According to HSE06, the (11-20) surface plane of hexagonal cadmium(II) telluride (terminated by CdTe over CdTe, from the bulk band edges) has a surface electron affinity of 4.1 eV. Measurements on CdTe (zinc blende, F-43m) find a surface electron affinity of 4.3 eV.